{"formula": "Ba₂NiO₄", "sg": "I4/mmm", "xc": "r2SCAN meta-GGA", "modulus of rigidity [GPa]": 48, "Young's modulus of elasticity [GPa]": 123}
{"formula": "Sc₄CNS₂", "sg": "P3̄m1", "xc": "r2SCAN meta-GGA", "modulus of rigidity [GPa]": 102, "Young's modulus of elasticity [GPa]": 247, "Poisson's coefficient ν": 0.21, "crystal density [g/cm^3]": 3.78, "bulk modulus [GPa]": 141, "AU": 0.01}
{"formula": "Ca₆Mg₂O", "sg": "Fm3̄m", "xc": "r2SCAN meta-GGA", "modulus of rigidity [GPa]": 13.4, "Young's modulus of elasticity [GPa]": 35.0, "Poisson's coefficient ν": 0.30, "crystal density [g/cm^3]": 1.89, "bulk modulus [GPa]": 29.7, "AU": 5.7}
{"formula": "Li₂C₂O₄", "sg": "P2₁/c", "xc": "r2SCAN meta-GGA", "modulus of rigidity [GPa]": 22.0, "Young's modulus of elasticity [GPa]": 52.6, "Poisson's coefficient ν": 0.20, "crystal density [g/cm^3]": 2.20, "bulk modulus [GPa]": 15.5, "AU": 6.6}
{"formula": "Be₂SeS", "sg": "R3m", "xc": "r2SCAN meta-GGA", "modulus of rigidity [GPa]": 63, "Young's modulus of elasticity [GPa]": 152}
{"formula": "C₆H₈N₂O₆", "sg": "P1̄", "xc": "r2SCAN+rVV10", "modulus of rigidity [GPa]": 8.3, "Young's modulus of elasticity [GPa]": 22.0, "Poisson's coefficient ν": 0.32, "crystal density [g/cm^3]": 1.72, "bulk modulus [GPa]": 16.1, "AU": 12}
{"formula": "Y₆As₂PS₃", "sg": "C2/m", "xc": "r2SCAN meta-GGA", "modulus of rigidity [GPa]": 59.9, "Young's modulus of elasticity [GPa]": 147, "Poisson's coefficient ν": 0.23, "crystal density [g/cm^3]": 4.95, "bulk modulus [GPa]": 89.2, "AU": 0.64}
{"formula": "Pt₂MnAl", "sg": "P4/mmm", "xc": "r2SCAN meta-GGA", "modulus of rigidity [GPa]": 86.7, "Young's modulus of elasticity [GPa]": 225, "Poisson's coefficient ν": 0.30, "crystal density [g/cm^3]": 13.5, "bulk modulus [GPa]": 188, "AU": 0.47}
{"formula": "CaB2C2", "sg": "I4/mcm", "xc": "r2SCAN+rVV10", "modulus of rigidity [GPa]": 105, "Young's modulus of elasticity [GPa]": 254}
{"formula": "Sc₄GeP₂", "sg": "Cmcm", "xc": "r2SCAN meta-GGA", "modulus of rigidity [GPa]": 48.7, "Young's modulus of elasticity [GPa]": 124, "Poisson's coefficient ν": 0.27, "crystal density [g/cm^3]": 3.65, "bulk modulus [GPa]": 89.0, "AU": 0.35}
{"formula": "Y₂ScPt₄Ga₃", "sg": "P4̄m2", "xc": "r2SCAN meta-GGA", "modulus of rigidity [GPa]": 29.5, "Young's modulus of elasticity [GPa]": 82.4, "Poisson's coefficient ν": 0.40, "crystal density [g/cm^3]": 10.7, "bulk modulus [GPa]": 133}
{"formula": "AgInGa₄Te₈", "sg": "C2", "xc": "r2SCAN+rVV10", "modulus of rigidity [GPa]": 18.4, "Young's modulus of elasticity [GPa]": 46.7, "Poisson's coefficient ν": 0.27, "crystal density [g/cm^3]": 5.71, "bulk modulus [GPa]": 33.5, "AU": 0.88}
{"formula": "LaNi₂Al₃", "sg": "Cmcm", "xc": "r2SCAN meta-GGA", "modulus of rigidity [GPa]": 62, "Young's modulus of elasticity [GPa]": 155}
{"formula": "Fe₂CoZnN", "sg": "P4/mmm", "xc": "r2SCAN meta-GGA", "modulus of rigidity [GPa]": 88.3, "Young's modulus of elasticity [GPa]": 230, "Poisson's coefficient ν": 0.30, "crystal density [g/cm^3]": 7.73, "bulk modulus [GPa]": 196, "AU": 0.66}
{"formula": "C₇H₆CuN₅", "sg": "P2₁", "xc": "r2SCAN+rVV10", "modulus of rigidity [GPa]": 5.9, "Young's modulus of elasticity [GPa]": 16.3, "Poisson's coefficient ν": 0.38, "crystal density [g/cm^3]": 1.93, "bulk modulus [GPa]": 16.8, "AU": 13}
{"formula": "CaMn₂Ge₂", "sg": "I4/mmm", "xc": "r2SCAN meta-GGA", "modulus of rigidity [GPa]": 48, "Young's modulus of elasticity [GPa]": 116}
{"formula": "CuZn₂(PO₄)₂", "sg": "P1̄", "xc": "r2SCAN meta-GGA", "modulus of rigidity [GPa]": 45.7, "Young's modulus of elasticity [GPa]": 119, "Poisson's coefficient ν": 0.30, "crystal density [g/cm^3]": 4.44, "bulk modulus [GPa]": 92.0, "AU": 0.86}
{"formula": "Ni₂SbSe₂", "sg": "P6₃/mmc", "xc": "r2SCAN+rVV10", "modulus of rigidity [GPa]": 26.7, "Young's modulus of elasticity [GPa]": 70.4, "Poisson's coefficient ν": 0.32, "crystal density [g/cm^3]": 7.31, "bulk modulus [GPa]": 54.2, "AU": 0.95}
{"formula": "Zn₂Mn₃O₈", "sg": "P6₃mc", "xc": "r2SCAN+U", "modulus of rigidity [GPa]": 69.4, "Young's modulus of elasticity [GPa]": 183, "Poisson's coefficient ν": 0.32, "crystal density [g/cm^3]": 5.31, "bulk modulus [GPa]": 163, "AU": 1.0, "measured": "Zn2Mn3O8 (ordered spinel): density 5.06 g/cm³ (X-ray density)"}
{"formula": "KLiBeF4", "sg": "P63", "xc": "r2SCAN meta-GGA", "modulus of rigidity [GPa]": 18.4, "Young's modulus of elasticity [GPa]": 47.6, "Poisson's coefficient ν": 0.29, "crystal density [g/cm^3]": 2.32, "bulk modulus [GPa]": 37.8, "AU": 0.32}
{"formula": "Y₄SiTe₃", "sg": "Cmmm", "xc": "r2SCAN+rVV10", "modulus of rigidity [GPa]": 39.9, "Young's modulus of elasticity [GPa]": 99.8, "Poisson's coefficient ν": 0.25, "crystal density [g/cm^3]": 5.65, "bulk modulus [GPa]": 66.4, "AU": 1.1}
{"formula": "Na2TeO3", "sg": "P21/c", "xc": "r2SCAN meta-GGA", "modulus of rigidity [GPa]": 26.0, "Young's modulus of elasticity [GPa]": 64.1, "Poisson's coefficient ν": 0.23, "crystal density [g/cm^3]": 4.26, "bulk modulus [GPa]": 39.7, "AU": 0.27}
{"formula": "BiTeBr", "sg": "P3m1", "xc": "r2SCAN+rVV10", "modulus of rigidity [GPa]": 13, "Young's modulus of elasticity [GPa]": 32}
{"formula": "HfPd₇As₂", "sg": "I4/mmm", "xc": "r2SCAN meta-GGA", "modulus of rigidity [GPa]": 43.3, "Young's modulus of elasticity [GPa]": 119, "Poisson's coefficient ν": 0.38, "crystal density [g/cm^3]": 10.9, "bulk modulus [GPa]": 162, "AU": 0.88}